DFT results

formula & space group & functional & mean coefficient of linear thermal expansion at T = 300 K [10⁻⁶/K] & average Grüneisen parameter at 300 K & molar heat capacity at constant pressure and 300 K [J/(mol K)] & S at 298.15 K [J/(mol K)] & experiment \\
\hline
rock-salt RbCl & Fm-3m & DFT (LDA) & 27.89 & 1.472 & 50.58 & 90.26 & linear thermal expansion coefficient 35.3 10⁻⁶/K (NaCl structure, 283 K, dilatometer), Grüneisen parameter 1.549 (rock salt, 300 K), heat capacity 51 J/(mol K) (283 K), standard entropy 95.9 J/(mol K) (298 K) \\